First-principles data

compound & symmetry & method & result \\
\hline
orthorhombic Ru3Pd3Al5Ga & Cmm2 & GGA-PBEsol & unit-cell volume (24 atoms) 327.3 Å³ \\
tetragonal La2Pd4GeP3 & P4mm & r²SCAN & cell volume 180.9 Å³; number of formula units Z 1 \\
tetragonal Zr2Ag & I4/mmm & AM05 & unit cell volume 123.5 Å³; number of atoms in the cell 6 \\
MgZnS2 & I-42d & r²SCAN & cell volume V 337.6 Å³; number of formula units Z 4; volume per atom 21.10 Å³ \\